First-principles data

AuMgSb in F-43m, No. 216 by DFT-r2SCAN => volume of the conventional unit cell (Z = 4) 271.1 Å³, volume per atom 22.59 Å³
GaInMnS4 in R3m, No. 160 by r2SCAN+rVV10 => unit cell volume (hexagonal axes) 453.0 Å³, number of formula units Z 3